Calculated properties

CdAl2Br8 (C2/m)
functional: r2SCAN+rVV10
cell volume (Z = 2): 691.7 Å³

Tl2NaInF6 (I4/m, No. 87)
functional: SevenNet-l3i5 (machine-learned potential)
cell volume (20 atoms): 345.8 Å³

GaAlO3 (Pm-3m)
functional: MS2
cell volume (5 atoms): 47.59 Å³

strontium astatide (SrAt2) (P-3m1, No. 164)
functional: r2SCAN+D3(BJ)
cell volume (3 atoms): 146.4 Å³

Au9CuAg2 (Cmmm)
functional: EAM (force field)
cell volume (Z = 2): 396.6 Å³

Ba2HgB2O6 (R-3m)
functional: MACE-MPA-0 (machine-learned potential)
cell volume (hexagonal axes): 485.9 Å³
number of formula units Z: 3

TaMn3 (P3m1, No. 156)
functional: r2SCAN+rVV10
cell volume (12 atoms): 165.4 Å³

Bi2IrFeO6 (P4mm, No. 99)
functional: MACE-MPA-0 (machine-learned potential)
cell volume: 138.9 Å³
number of atoms in the cell: 10

lithium disulfide (LiS) (Fm-3m, No. 225)
functional: r²SCAN
cell volume: 124.8 Å³
number of atoms in the cell: 8

TiTaSiGe (Pmmn)
functional: GGA-PBE
cell volume (8 atoms): 127.5 Å³

Ga2AlN3 (P3m1)
functional: optB88-vdW
cell volume: 137.9 Å³
number of atoms in the cell: 12

TiNi5 (Cmmm, No. 65)
functional: MACE-MPA-0 (machine-learned potential)
cell volume: 138.4 Å³
number of formula units Z: 2
volume per atom: 11.53 Å³

La3TlC (Pm-3m, No. 221)
functional: r²SCAN
cell volume (Z = 1): 144.2 Å³

body-centered cubic gold
functional: r2SCAN+rVV10
cell volume (2 atoms): 34.91 Å³
volume per atom: 17.45 Å³

CsBi2F7 (Cmmm, No. 65)
functional: AM05
cell volume: 395.6 Å³
number of atoms in the cell: 20
volume per atom: 19.78 Å³

ZnGa2SiP4 (I-42m)
functional: rev-vdW-DF2
cell volume: 316.9 Å³
number of atoms in the cell: 16

Mg2Pd4PbSi (R-3m, No. 166)
functional: r²SCAN
cell volume (hexagonal axes): 391.4 Å³
number of formula units Z: 3

Rb5AgAs2 (R-3m, No. 166)
functional: HSE06
cell volume (hexagonal axes): 888.1 Å³
number of formula units Z: 3

Ti7Rh6 (R-3m, No. 166)
functional: MACE-MPA-0 (machine-learned potential)
cell volume (hexagonal axes, 39 atoms): 610.3 Å³

Ca2BN2Br (R-3m, No. 166)
functional: GGA-PBEsol
cell volume (hexagonal axes): 325.4 Å³
number of atoms in the cell: 18
volume per atom: 18.08 Å³

W2MoAl (Ama2, No. 40)
functional: optPBE-vdW
cell volume (Z = 4): 250.2 Å³

NiIrAlGe2 (P4mm, No. 99)
functional: r²SCAN
cell volume (5 atoms): 73.40 Å³

Cu2Ag3Al (P-62m)
functional: r²SCAN
cell volume: 89.64 Å³
number of atoms in the cell: 6

tetragonal strontium hafnate (I4/mcm, No. 140)
functional: GGA-PBEsol
cell volume (Z = 4): 268.8 Å³